{"compound": "Cs2NaSbS4", "space_group": "I-42m", "method": "r2SCAN+rVV10", "cell volume (Z = 2) [Å³]": 501.1, "volume per atom [Å³]": 31.32}